ordered Mg0.8Cd0.2S in R-3m, no. 166 | DFT-r2SCAN | Debye mean of the sound speeds: 4.34 km/s | highest sound speed in any direction: 6.74 km/s | lowest sound speed in any direction: 3.80 km/s | acoustic impedance of a polycrystal: 22.5 MRayl | least lattice thermal conductivity at 300 K by Cahill's model: 1.00 W/(m K)
Hf2TaO2N3 in Cmcm | DFT-r2SCAN | Debye mean of the sound speeds: 3.46 km/s | highest sound speed in any direction: 6.53 km/s | lowest sound speed in any direction: 2.12 km/s | acoustic impedance of a polycrystal: 56.6 MRayl | least lattice thermal conductivity at 300 K by Cahill's model: 1.04 W/(m K)